Formula & Symmetry & Functional & Result \\
\hline
SrCrO₂ & P4/mmm & HSE06 & cell volume V 54.72 Å³; number of formula units Z 1 \\
La3VO6 & Cmc21 & r²SCAN+U & cell volume V 640.4 Å³; number of atoms in the cell 40 \\
Si₂CGe & I4̄2d & PBEsol & cell volume V (16 atoms) 237.1 Å³ \\
NiPtAl₁₂ & P1̄ & r2SCAN & cell volume V 211.5 Å³; number of atoms in the cell 14 \\
Cu₃In₂ & C2/m & r2SCAN & cell volume V 321.2 Å³; number of formula units Z 4 \\
BiTaSe4 & Cmmm & PET-MAD-S 1.6 (machine-learned potential) & cell volume V 336.6 Å³; number of atoms in the cell 12; volume per atom 28.05 Å³ \\
10H-lead diiodide & - & MACE-MPA-0+D3(BJ) (machine-learned potential) & cell volume V (Z = 5) 637.8 Å³ \\
AlGaO3 & R3c & PET-OMat-S (machine-learned potential) & cell volume V (hexagonal axes, Z = 6) 281.5 Å³ \\
TiCl4 & P2/c & PET-OMAD-S+D3(BJ) (machine-learned potential) & cell volume V 230.0 Å³; number of atoms in the cell 10; volume per atom 23.00 Å³ \\
NbWMo₂ & Fm3̄m & MACE-MPA-0 (machine-learned potential) & cell volume V 262.4 Å³; number of formula units Z 4 \\
La3PdC & C2/m & r2SCAN & cell volume V (20 atoms) 531.4 Å³; volume per atom 26.57 Å³ \\
Y₆Sn₂BiSe₃ & C2/m & r²SCAN+rVV10 & cell volume V 651.8 Å³; number of atoms in the cell 24 \\